Calculated properties

DFT-r2SCAN gives orthorhombic CdOHF (P2$_1$2$_1$2$_1$) a unit cell volume (Z = 4) of 183.4 Å³ and a volume per atom of 11.46 Å³.
DFT (LDA) gives trigonal Lu$_3$C (P$\bar{3}$m1) a volume of the conventional unit cell of 168.3 Å³ and a number of atoms in the cell of 8.
r2SCAN+rVV10 predicts that As8Te9 (R-3m) has a cell volume (hexagonal axes, 51 atoms) of 1387 Å³.
DFT-r2SCAN gives tetragonal YAgRb$_2$F$_6$ (I4/m) a cell volume (20 atoms) of 369.0 Å³.
optB86b-vdW predicts that orthorhombic ScOBr (Pmmn) has a unit cell volume of 121.6 Å³, a number of atoms in the cell of 6 and a volume per atom of 20.27 Å³.
mBEEF predicts that ScZrW4 (F-43m) has a unit-cell volume of 429.9 Å³ and a number of formula units Z of 4.
DFT-r2SCAN gives tetragonal Y$_2$O (I4$_1$/amd) a conventional cell volume (12 atoms) of 242.1 Å³.
r2SCAN+U predicts that monoclinic Na$_2$Cu$_2$P$_2$O$_7$F$_2$ (C2/c) has a unit cell volume of 696.6 Å³ and a number of formula units Z of 4.
DFT-r2SCAN gives tetragonal Pt$_8$Ti (I4/mmm) a unit cell volume (18 atoms) of 272.8 Å³.
WC predicts that hexagonal GaRuZr (P$\bar{6}$2m) has a unit cell volume of 146.0 Å³ and a number of formula units Z of 3.
DFT-r2SCAN gives tetragonal perovskite RuSrO$_3$ (I4/mcm) a conventional cell volume of 243.8 Å³ and a number of atoms in the cell of 20.
r2SCAN+rVV10 predicts that Tl3Pu3TiS8 (R-3m) has a volume of the unit cell (hexagonal axes, Z = 3) of 1211 Å³.
DFT-PBE gives tetragonal SrCl$_2$ (P4$_2$/mnm) a volume of the unit cell (6 atoms) of 205.9 Å³ and a volume per atom of 34.32 Å³.
r2SCAN+rVV10 gives tetragonal CdHgTe$_2$ (I$\bar{4}$2d) a unit cell volume of 554.6 Å³ and a number of atoms in the cell of 16.
PET-OMat-S (machine-learned potential) predicts that orthorhombic NiNb$_7$Zr (Imm2) has a cell volume of 323.5 Å³, a number of formula units Z of 2 and a volume per atom of 17.97 Å³.
DFT-PBEsol gives GaNbO4 (Cmmm) a unit-cell volume (12 atoms) of 130.6 Å³ and a volume per atom of 10.89 Å³.
DFT-r2SCAN predicts that orthorhombic SnRuHf (Pnma) has a unit cell volume of 229.6 Å³ and a number of formula units Z of 4.
DFT-HSE06 predicts that orthorhombic AlInS$_3$ (Cmc2$_1$) has a unit cell volume (20 atoms) of 486.4 Å³.
r2SCAN+rVV10 gives tetragonal RhRuZrMg (P$\bar{4}$2m) a volume of the conventional unit cell of 254.8 Å³ and a number of formula units Z of 4.
PET-OMAD-S (machine-learned potential) gives trigonal Si$_2$CGe (P3m1) a conventional cell volume (4 atoms) of 59.94 Å³.
DFT-PBE gives MgCdZn2Se4 (Pm) a volume of the conventional unit cell (8 atoms) of 206.9 Å³ and a volume per atom of 25.86 Å³.
DFT-r2SCAN gives rhombohedral Cu$_2$NiLa (R3m) a conventional cell volume (hexagonal axes) of 215.2 Å³ and a number of formula units Z of 3.
DFT-r2SCAN predicts that tetragonal Ir$_2$BaP$_2$ (I4/mmm) has a unit cell volume of 200.0 Å³ and a number of formula units Z of 2.
MACE-MPA-0 (machine-learned potential) gives BeO (F-43m) a volume of the unit cell of 56.24 Å³, a number of atoms in the cell of 8 and a volume per atom of 7.030 Å³.
DFT-PBEsol predicts that orthorhombic FeNb$_3$ZrN$_5$ (Imm2) has a conventional cell volume of 210.7 Å³ and a number of formula units Z of 2.
GFN1-xTB (tight binding) predicts that tetragonal SbGa$_4$As$_5$ (I$\bar{4}$) has a unit-cell volume of 504.6 Å³ and a number of formula units Z of 2.
DFT (LDA) predicts that tetragonal ScAsTe (P4/nmm) has a unit cell volume of 125.3 Å³ and a number of atoms in the cell of 6.
r2SCAN+rVV10 predicts that rhombohedral Cd$_5$Mn$_3$K$_2$P$_6$ (R3m) has a volume of the conventional unit cell (hexagonal axes) of 1081 Å³ and a number of formula units Z of 3.
DFT-PBEsol predicts that monoclinic SnAl$_3$Y$_2$Si (Cm) has a unit cell volume of 285.9 Å³, a number of formula units Z of 2 and a volume per atom of 20.42 Å³.
DFT-PBE predicts that cubic PdSc$_2$Te (Fm$\bar{3}$m) has a unit cell volume of 332.5 Å³ and a number of atoms in the cell of 16.
BLYP gives tetragonal TiSnBa$_2$O$_6$ (P4/mmm) a unit cell volume of 143.9 Å³ and a number of formula units Z of 1.
DFT-HSE06 gives tetragonal Zn$_5$TeSe$_4$ (I$\bar{4}$m2) a cell volume V of 486.2 Å³ and a number of formula units Z of 2.